DFT results

## PdCu4 in P42/m
PBEsol+DMFT results
linear specific heat coefficient γ: 4.095 mJ/(mol K²)

## Ti₂Co₃RhIn₂ intermetallic in P4/nmm, double counting: fixed, bands: r2scan, kelvin: 600
r²SCAN+DMFT at 600 K with a fixed double counting results
DMFT magnetic-ion character of the band-edge states (lesser of the two edge values, 0 if there is no gap or a broad band defines it): 0.00 %
electronic heat capacity coefficient by DMFT: 38.4 mJ/(mol K²)

## gold fluoride (AuF) in I4₁/amd
PBEsol results
frequency of the lowest Γ-point optical mode (negative values denote imaginary frequencies): 48.47 cm⁻¹
directionally averaged linear coefficient of thermal expansion (CTE) at room temperature: 7.336 ppm/°C
average Grüneisen parameter at room temperature: 0.276
isobaric heat capacity Cp at room temperature: 45.58 J/(mol K)
third-law entropy at 298.15 K: 81.32 J/(mol K)

## Nb₂Co₃Ir₃ intermetallic in P6̄m2
r²SCAN results
ΔE_hull: 9 meV/atom
cohesive energy Ec: 6.44 eV per atom
DOS at EF: 0.49 per eV per atom
γ_band: 9.28 mJ/(mol K²)
calculated density: 14.1 g cm⁻³
heat of formation with spin-orbit effects included: -0.385 eV per atom

## Ni₇(PO₄)₆ in P1̄
r²SCAN+U results
ΔE_hull: 86 meV/atom
DOS at EF: 0.26 per eV per atom
γ_band: 22.2 mJ/(mol K²)
calculated density: 4.14 g cm⁻³

## vanadium titanium zirconium nitride (V₂TiZr₂N₅) in R3m, -0.75% uniaxial strain along [0001]
PBEsol+DMFT results
linear specific heat coefficient γ: 42.05 mJ/(mol K²)

## W₄Mo₃ intermetallic in R3̄m
PBEsol+DMFT results
linear specific heat coefficient γ: 8.050 mJ/(mol K²)

## La6Mg5In in Cmmm
r²SCAN results
ΔE_hull: 10 meV/atom
cohesive energy Ec: 3.10 eV per atom
DOS at EF: 1.15 per eV per atom
γ_band: 32.5 mJ/(mol K²)
calculated density: 4.72 g cm⁻³

## Pt₂CuZn intermetallic in I4/mmm
r²SCAN results
ΔE_hull: 0.0 meV/atom
cohesive energy Ec: 4.60 eV per atom
DOS at EF: 0.33 per eV per atom
γ_band: 3.08 mJ/(mol K²)
calculated density: 15.63 g cm⁻³
heat of formation with spin-orbit effects included: -0.394 eV per atom

## CsSnSe₂S in P1̄
r²SCAN+rVV10 results
CV at 50 K: 58.5 J/(mol K)
CV at 100 K: 90.5 J/(mol K)
CV at 200 K: 112.5 J/(mol K)
CV at 298 K: 118.5 J/(mol K)
CV at 600 K: 123.0 J/(mol K)
CV at 1000 K: 124.0 J/(mol K)

## HgSO₄ in Pmn2₁
PET-OMAD-S (machine-learned potential) results
frequency of the lowest Γ-point optical mode (negative values denote imaginary frequencies): 38.26 cm⁻¹
directionally averaged linear coefficient of thermal expansion (CTE) at room temperature: 11.39 ppm/°C
average Grüneisen parameter at room temperature: 0.903
isobaric heat capacity Cp at room temperature: 104.94 J/(mol K)
third-law entropy at 298.15 K: 142.62 J/(mol K)
experiment: heat capacity = 102.2 J/(mol K) (298.15 K), standard entropy = 136.4 J/(mol K) (298 K)

## TiIrRhSn intermetallic in I4̄m2
PBEsol+DMFT results
linear specific heat coefficient γ: 3.008 mJ/(mol K²)